{"formula": "Sn4S3Te", "sg": "Amm2, orthorhombic", "case": "+0.8% biaxial strain in the (100) plane", "xc": "r2SCAN", "volume [Å³/atom]": 27.5}